Formula, Space group, Method, Calculated E_gap [eV], expt.
Ge1 P1 Se1, C2, HSE06, 2.30, -
rock-salt ScP, Fm-3m, r2SCAN, 0.00, band gap 1.1 eV (p to d gap)